Simulation summary

Al$_2$NbO$_5$ (P$\bar{1}$, no. 2)
functional: DFT-r2SCAN
mass density: 4.77 g/cm³
energy above the convex hull of competing phases: 124 meV atom⁻¹
energy of cohesion: 6.47 eV atom⁻¹

FeKRhS$_3$ (P2$_1$/m, no. 11)
functional: DFT-r2SCAN
formation energy per atom: -0.85 eV atom⁻¹

AlSb(110)/ScNiBi(110)
functional: r2SCAN+rVV10 with HSE06 band edges
valence band offset E$_v$(film) − E$_v$(substrate): -1.14 eV
conduction band offset E$_c$(film) − E$_c$(substrate): 0.214 eV

B$_2$HfO$_6$Sn (R$\bar{3}$, no. 148)
functional: DFT-r2SCAN
E above hull: 68 meV atom⁻¹
energy of cohesion: 6.55 eV atom⁻¹
mass density: 5.72 g/cm³
DFT+SOC formation energy: -2.641 eV atom⁻¹

AlCuNbNi (F$\bar{4}$3m, no. 216)
functional: DFT-r2SCAN
density of electronic states at ε$_F$: 0.54 per eV per atom

Cu2NiInS4 (I-42m)
functional: r2SCAN + spin-orbit coupling
nickel orbital moment m$_{orb}$ for S ∥ c: 0.095 μ_B
nickel orbital moment m$_{orb}$ for S ∥ a: 0.088 μ_B

HfLa$_2$Pd$_9$ (P4/mmm, no. 123)
functional: DFT-r2SCAN
net magnetization: 0.00 μ_B/atom

Ni$_3$O$_7$Zn (R$\bar{3}$, no. 148)
functional: r2SCAN+U
ε$_{inf}$: 8.87
ionic permittivity: 3.15
RI: 2.98
double refraction: 1.060
reflectance R (hν < E$_g$): 0.247
electronic contribution to the polarizability: 19.1 Å³ per formula unit

Sr3ZnPdO6 (R-3c)
functional: DFT-r2SCAN
Fröhlich α (holes): 3.64
h⁺ polaron binding energy: 196 meV
polaron mass for holes: 5.1 m_e
effective LO phonon energy ħω_LO: 51 meV

molybdenum trioxide (P6$_3$/m, no. 176), molybdenum self-interstitial, at the chemical potentials of the host's decomposition phases
functional: r2SCAN with HSE06 band edges
remark: further charges may be stable
formation energy (E$_F$ = E$_g$/2): 6.49 eV

Au$_3$Ga (Cmcm, no. 63)
functional: DFT-r2SCAN
plasma energy ħω_p: 6.47 eV
square root of the mean-square Fermi velocity: 10.8 ×10⁵ m/s
interconnect figure of merit ρλ: 13.6 ×10⁻¹⁶ Ω m²
minimum unscreened plasma frequency: 6.05 eV
highest plasma frequency ω$_p$ in any direction: 6.80 eV
ρλ product along the best axis: 11.7 ×10⁻¹⁶ Ω m²

In$_3$Nb$_{12}$Pt (Pmmm, no. 47)
functional: DFT-r2SCAN
bandwidth of hyperbolic dispersion: 0.00 eV
avg. Im ε$_{inter}$ for λ from 800 to 2500 nm: 57

CrAuS₄ (#10), T = 300 K
functional: DFT-r2SCAN
κ$_{ph}$ ∥ a: 10 W/m-K
κ$_{ph}$ ∥ b: 46 W/m-K
lattice thermal conductivity along the c axis: 13 W/m-K

Mg4Pd5Pt4 (I4/m)
functional: DFT-r2SCAN
Fermi-level DOS including spin-orbit effects: 0.53 per eV per atom

CsKPdH2 (R3m)
functional: PET-OMat-S (machine-learned potential)
lowest zone-centre optic mode frequency (negative when imaginary): 58.90 cm-1

B19 AuCd (Pmma, no. 51)
functional: DFT-r2SCAN
net magnetization: 0.00 μ_B/atom

BaBiBrCa (R$\bar{3}$m, no. 166)
functional: r2SCAN shifted to the HSE06 gap + spin-orbit coupling
refractive index in the long-wavelength limit: 2.46
ε$_{inf}$: 6.05
optical constant n at 589 nm: 2.97
long-wavelength birefringence: 0.042
589 nm birefringence: 0.219
direct optical absorption onset E$_{onset}$ at 1 μm⁻¹: 2.20 eV

Fr$_2$INa (P4/mmm, no. 123)
functional: r2SCAN+rVV10
electric field gradient (EFG) V$_{zz}$ at iodine nuclei: 2.49 ×10²¹ V/m²
asymmetry parameter η of the I EFG tensor: 0.00
unsigned quadrupole coupling constant (QCC) of I: 41.4 MHz
highest pure quadrupole resonance frequency of iodine: 12.4 MHz

BiFeO$_6$Sr$_2$ (P2$_1$/c, no. 14)
functional: r2SCAN+U
net magnetization: 0.00 μ_B/atom

SrNi2In (R-3m)
functional: DFT-r2SCAN
ε″ (interband, 3 eV): 6.8
ε″ (interband, 5 eV): 3.2

lutetium oxysulfide (P$\bar{3}$m1, no. 164)
functional: r2SCAN+rVV10
mass density: 9.04 g/cm³
energy of cohesion: 7.11 eV atom⁻¹
expt.: density 9.02 g/cm³ (hexagonal)

CdGe$_2$P$_4$Zn (I$\bar{4}$, no. 82)
functional: DFT-r2SCAN
electric field gradient (EFG) V$_{zz}$ at cadmium nuclei: 2.25 ×10²¹ V/m²
asymmetry parameter η of the Cd EFG tensor: 0.00
electric field gradient (EFG) V$_{zz}$ at zinc nuclei: 2.00 ×10²¹ V/m²
asymmetry parameter η of the Zn EFG tensor: 0.00
unsigned quadrupole coupling constant (QCC) of Zn: 5.91 MHz
highest pure quadrupole resonance frequency of zinc: 1.77 MHz

AlMg$_3$Pt$_3$ (Cmmm, no. 65)
functional: DFT-r2SCAN
absorption cross section per unit volume of a small sphere in water from 400 to 700 nm: 27 μm²/μm³
absorption cross section per unit volume of a small sphere in water from 700 to 1350 nm: 4.4 μm²/μm³

B$_6$Ti$_5$ (Cmmm, no. 65)
functional: DFT-r2SCAN
formation energy per atom: -0.95 eV atom⁻¹